Compound	Symmetry	System	Functional	Lowest zone-centre optic mode frequency (negative when imaginary) [cm-1]
tetragonal FeSi2	-	-0.8% equibiaxial strain in (001)	DFT-PBEsol	232.9
Sn4GeSi3	R3m	-	SevenNet-l3i5 (machine-learned potential)	25.21
BaBiO2I	I4mm, No. 107	-	AM05	49.82
RuO4	I-42m, No. 121	pressure: 3 GPa	PET-MAD-S 1.6+D3(BJ) (machine-learned potential)	125.7
LiPr2Se3H	Immm	-	MACE-MPA-0 (machine-learned potential)	-335.7
ordered Al0.6Ga0.4Sb0.4As0.6	Cm, No. 8	-	DFT-HSE06	57.43
BaRh2Sn	R-3m, No. 166	-	MACE-MPA-0 (machine-learned potential)	38.23
Pb5CdSe3S3	P4/mmm, No. 123	-	DFT-PBEsol	16.10